Simulation summary

Q: What does r²SCAN give for V3GeN in Cmcm?
A: The surface energy γ of the lowest-energy face in its most stable termination at the nitrogen-rich limit is 1.40 J/m^2 and the work function Φ for the most stable facet and termination at the N-rich limit is 4.21 eV.